First-principles data

[r2SCAN+rVV10] Sb48Te35Se17 glass (remark: a learned potential made the glass; this method failed its lab check; its conductivities tend to be low): Allen–Feldman thermal conductivity κAF at T = 600 K = 0.166 W/(m K)
[r2SCAN+rVV10] 81.7TiO2·18.3Bi2O3 glass (remark: a learned potential made the glass; this method failed its lab check; its conductivities tend to be low): Allen–Feldman thermal conductivity κAF at T = 100 K = 0.399 W/(m K), Allen–Feldman thermal conductivity κAF at T = 150 K = 0.584 W/(m K), Allen–Feldman thermal conductivity κAF at T = 200 K = 0.721 W/(m K), Allen–Feldman thermal conductivity κAF at T = 250 K = 0.818 W/(m K), Allen–Feldman thermal conductivity κAF at T = 400 K = 0.975 W/(m K), Allen–Feldman thermal conductivity κAF at T = 500 K = 1.02 W/(m K)
[r2SCAN+rVV10] Si60C10N11H19 glass (at.%, ρ = 2.290 g/cm³) (remark: a learned potential made the glass; the alloy has partly unmixed; this method failed its lab check; its conductivities tend to be low): Allen–Feldman thermal conductivity κAF at T = 600 K = 0.742 W/(m K)
[r2SCAN+rVV10] 31.1Ta2O5·24.6Nb2O5·36.1ZrO2·8.2Y2O3 glass (remark: a learned potential made the glass; this method failed its lab check; its conductivities tend to be low): Allen–Feldman thermal conductivity κAF at T = 100 K = 0.390 W/(m K), Allen–Feldman thermal conductivity κAF at T = 150 K = 0.529 W/(m K), Allen–Feldman thermal conductivity κAF at T = 200 K = 0.629 W/(m K), Allen–Feldman thermal conductivity κAF at T = 250 K = 0.701 W/(m K), Allen–Feldman thermal conductivity κAF at T = 400 K = 0.822 W/(m K), Allen–Feldman thermal conductivity κAF at T = 500 K = 0.861 W/(m K)
[r2SCAN+rVV10] Hf0.62La0.38O0.777N0.689 glass (remark: a learned potential made the glass; this method failed its lab check; its conductivities tend to be low): Allen–Feldman thermal conductivity κAF at T = 100 K = 0.403 W/(m K), Allen–Feldman thermal conductivity κAF at T = 150 K = 0.528 W/(m K), Allen–Feldman thermal conductivity κAF at T = 200 K = 0.619 W/(m K), Allen–Feldman thermal conductivity κAF at T = 250 K = 0.684 W/(m K), Allen–Feldman thermal conductivity κAF at T = 400 K = 0.785 W/(m K), Allen–Feldman thermal conductivity κAF at T = 500 K = 0.816 W/(m K)
[r2SCAN+rVV10] 55.7SiO2·41.2MgO·3.1B2O3 glass (remark: a learned potential made the glass; this method failed its lab check; its conductivities tend to be low): Allen–Feldman thermal conductivity κAF at T = 600 K = 1.15 W/(m K)
[r2SCAN+rVV10] 47.4ZnO·37SnO2·15.6Ga2O3 glass (remark: a learned potential made the glass; this method failed its lab check; its conductivities tend to be low): Allen–Feldman thermal conductivity κAF at T = 600 K = 0.888 W/(m K)
[r2SCAN+rVV10] Si glass (ρ = 2.332 g/cm³) (remark: a learned potential made the glass; this method failed its lab check; its conductivities tend to be low): Allen–Feldman thermal conductivity κAF at T = 600 K = 0.980 W/(m K)
[r2SCAN+rVV10] amorphous Sn9Te74S17 (remark: a learned potential made the glass; this method failed its lab check; its conductivities tend to be low): Allen–Feldman thermal conductivity κAF at T = 100 K = 0.128 W/(m K), Allen–Feldman thermal conductivity κAF at T = 150 K = 0.133 W/(m K), Allen–Feldman thermal conductivity κAF at T = 200 K = 0.134 W/(m K), Allen–Feldman thermal conductivity κAF at T = 250 K = 0.135 W/(m K), Allen–Feldman thermal conductivity κAF at T = 400 K = 0.136 W/(m K), Allen–Feldman thermal conductivity κAF at T = 500 K = 0.137 W/(m K)
[r2SCAN+rVV10] Ge15Sb13Te72 glass (remark: a learned potential made the glass; this method failed its lab check; its conductivities tend to be low): Allen–Feldman thermal conductivity κAF at T = 600 K = 0.142 W/(m K)
[r2SCAN+rVV10] 67Nb2O5·33La2O3 glass (remark: a learned potential made the glass; this method failed its lab check; its conductivities tend to be low): Allen–Feldman thermal conductivity κAF at T = 100 K = 0.382 W/(m K), Allen–Feldman thermal conductivity κAF at T = 150 K = 0.511 W/(m K), Allen–Feldman thermal conductivity κAF at T = 200 K = 0.601 W/(m K), Allen–Feldman thermal conductivity κAF at T = 250 K = 0.667 W/(m K), Allen–Feldman thermal conductivity κAF at T = 400 K = 0.774 W/(m K), Allen–Feldman thermal conductivity κAF at T = 500 K = 0.809 W/(m K)
[r2SCAN+rVV10] amorphous Sb30Ga23Te47 (remark: a learned potential made the glass; this method failed its lab check; its conductivities tend to be low): Allen–Feldman thermal conductivity κAF at T = 600 K = 0.150 W/(m K)
[r2SCAN+rVV10] Al0.95La0.05O0.6N0.6 glass (remark: a learned potential made the glass; this method failed its lab check; its conductivities tend to be low): Allen–Feldman thermal conductivity κAF at T = 600 K = 1.73 W/(m K)
[r2SCAN+rVV10] Sn5Ge50Sb15Te30 glass (remark: a learned potential made the glass; this method failed its lab check; its conductivities tend to be low): Allen–Feldman thermal conductivity κAF at T = 600 K = 0.185 W/(m K)
[r2SCAN+rVV10] amorphous Ge50Sn10Te23S17 (remark: a learned potential made the glass; this method failed its lab check; its conductivities tend to be low): Allen–Feldman thermal conductivity κAF at T = 600 K = 0.206 W/(m K)
[r2SCAN+rVV10] (In2O3)0.333(SnO2)0.667 glass (remark: a learned potential made the glass; this method failed its lab check; its conductivities tend to be low): Allen–Feldman thermal conductivity κAF at T = 600 K = 0.910 W/(m K)
[r2SCAN+rVV10] 87.2HfO2·10.3SiO2·2.6Ta2O5 glass (remark: a learned potential made the glass; this method failed its lab check; its conductivities tend to be low): Allen–Feldman thermal conductivity κAF at T = 600 K = 0.961 W/(m K)
[r2SCAN+rVV10] amorphous Si77La23 oxide (remark: a learned potential made the glass; this method failed its lab check; its conductivities tend to be low): Allen–Feldman thermal conductivity κAF at T = 100 K = 0.360 W/(m K), Allen–Feldman thermal conductivity κAF at T = 150 K = 0.484 W/(m K), Allen–Feldman thermal conductivity κAF at T = 200 K = 0.571 W/(m K), Allen–Feldman thermal conductivity κAF at T = 250 K = 0.635 W/(m K), Allen–Feldman thermal conductivity κAF at T = 400 K = 0.753 W/(m K), Allen–Feldman thermal conductivity κAF at T = 500 K = 0.797 W/(m K)
[r2SCAN+rVV10] Ge20As26Se54 glass (remark: a learned potential made the glass; this method failed its lab check; its conductivities tend to be low): Allen–Feldman thermal conductivity κAF at T = 600 K = 0.148 W/(m K)
[r2SCAN+rVV10] Ge15Te45Se40 glass (remark: a learned potential made the glass; this method failed its lab check; its conductivities tend to be low): Allen–Feldman thermal conductivity κAF at T = 600 K = 0.128 W/(m K)
[r2SCAN+rVV10] (SnO2)0.571(In2O3)0.143(ZnO)0.286 glass (remark: a learned potential made the glass; this method failed its lab check; its conductivities tend to be low): Allen–Feldman thermal conductivity κAF at T = 600 K = 0.893 W/(m K)
[r2SCAN+rVV10] La0.5Al0.4Hf0.1O0.926N0.416 glass (remark: a learned potential made the glass; this method failed its lab check; its conductivities tend to be low): Allen–Feldman thermal conductivity κAF at T = 100 K = 0.373 W/(m K), Allen–Feldman thermal conductivity κAF at T = 150 K = 0.513 W/(m K), Allen–Feldman thermal conductivity κAF at T = 200 K = 0.615 W/(m K), Allen–Feldman thermal conductivity κAF at T = 250 K = 0.687 W/(m K), Allen–Feldman thermal conductivity κAF at T = 400 K = 0.800 W/(m K), Allen–Feldman thermal conductivity κAF at T = 500 K = 0.835 W/(m K)
[r2SCAN+rVV10] amorphous Hf50La39Al11 oxynitride with 13% N (remark: a learned potential made the glass; this method failed its lab check; its conductivities tend to be low): Allen–Feldman thermal conductivity κAF at T = 100 K = 0.398 W/(m K), Allen–Feldman thermal conductivity κAF at T = 150 K = 0.535 W/(m K), Allen–Feldman thermal conductivity κAF at T = 200 K = 0.634 W/(m K), Allen–Feldman thermal conductivity κAF at T = 250 K = 0.704 W/(m K), Allen–Feldman thermal conductivity κAF at T = 400 K = 0.813 W/(m K), Allen–Feldman thermal conductivity κAF at T = 500 K = 0.846 W/(m K)
[r2SCAN+rVV10] Ge46As17Te24Se13 glass (remark: a learned potential made the glass; this method failed its lab check; its conductivities tend to be low): Allen–Feldman thermal conductivity κAF at T = 100 K = 0.162 W/(m K), Allen–Feldman thermal conductivity κAF at T = 150 K = 0.172 W/(m K), Allen–Feldman thermal conductivity κAF at T = 200 K = 0.177 W/(m K), Allen–Feldman thermal conductivity κAF at T = 250 K = 0.179 W/(m K), Allen–Feldman thermal conductivity κAF at T = 400 K = 0.181 W/(m K), Allen–Feldman thermal conductivity κAF at T = 500 K = 0.182 W/(m K)
[r2SCAN+rVV10] Si15Te50S35 glass (remark: a learned potential made the glass; the alloy has partly unmixed; this method failed its lab check; its conductivities tend to be low): Allen–Feldman thermal conductivity κAF at T = 600 K = 0.141 W/(m K)
[r2SCAN+rVV10] Si38Se62 glass (remark: a learned potential made the glass; this method failed its lab check; its conductivities tend to be low): Allen–Feldman thermal conductivity κAF at T = 100 K = 0.136 W/(m K), Allen–Feldman thermal conductivity κAF at T = 150 K = 0.153 W/(m K), Allen–Feldman thermal conductivity κAF at T = 200 K = 0.163 W/(m K), Allen–Feldman thermal conductivity κAF at T = 250 K = 0.170 W/(m K), Allen–Feldman thermal conductivity κAF at T = 400 K = 0.179 W/(m K), Allen–Feldman thermal conductivity κAF at T = 500 K = 0.182 W/(m K)
[r2SCAN+rVV10] B60C7H33 glass (at.%, ρ = 1.481 g/cm³) (remark: a learned potential made the glass; the alloy has partly unmixed; this method failed its lab check; its conductivities tend to be low): Allen–Feldman thermal conductivity κAF at T = 100 K = 0.242 W/(m K), Allen–Feldman thermal conductivity κAF at T = 150 K = 0.353 W/(m K), Allen–Feldman thermal conductivity κAF at T = 200 K = 0.448 W/(m K), Allen–Feldman thermal conductivity κAF at T = 250 K = 0.526 W/(m K), Allen–Feldman thermal conductivity κAF at T = 400 K = 0.677 W/(m K), Allen–Feldman thermal conductivity κAF at T = 500 K = 0.732 W/(m K)
[r2SCAN+rVV10] amorphous Si51Y25La18Zr6 oxide (remark: a learned potential made the glass; this method failed its lab check; its conductivities tend to be low): Allen–Feldman thermal conductivity κAF at T = 600 K = 0.800 W/(m K)
[r2SCAN+rVV10] 82.4HfO2·17.6Al2O3 glass (remark: a learned potential made the glass; this method failed its lab check; its conductivities tend to be low): Allen–Feldman thermal conductivity κAF at T = 100 K = 0.390 W/(m K), Allen–Feldman thermal conductivity κAF at T = 150 K = 0.555 W/(m K), Allen–Feldman thermal conductivity κAF at T = 200 K = 0.686 W/(m K), Allen–Feldman thermal conductivity κAF at T = 250 K = 0.785 W/(m K), Allen–Feldman thermal conductivity κAF at T = 400 K = 0.949 W/(m K), Allen–Feldman thermal conductivity κAF at T = 500 K = 1.00 W/(m K)
[r2SCAN+rVV10] amorphous Sn59Mg21Si20 oxide (remark: a learned potential made the glass; this method failed its lab check; its conductivities tend to be low): Allen–Feldman thermal conductivity κAF at T = 100 K = 0.408 W/(m K), Allen–Feldman thermal conductivity κAF at T = 150 K = 0.553 W/(m K), Allen–Feldman thermal conductivity κAF at T = 200 K = 0.652 W/(m K), Allen–Feldman thermal conductivity κAF at T = 250 K = 0.720 W/(m K), Allen–Feldman thermal conductivity κAF at T = 400 K = 0.827 W/(m K), Allen–Feldman thermal conductivity κAF at T = 500 K = 0.860 W/(m K)
[r2SCAN+rVV10] Ga24Sb9Se67 glass (remark: a learned potential made the glass; this method failed its lab check; its conductivities tend to be low): Allen–Feldman thermal conductivity κAF at T = 600 K = 0.172 W/(m K)
[r2SCAN+rVV10] Ga30As21Se49 glass (remark: a learned potential made the glass; this method failed its lab check; its conductivities tend to be low): Allen–Feldman thermal conductivity κAF at T = 600 K = 0.216 W/(m K)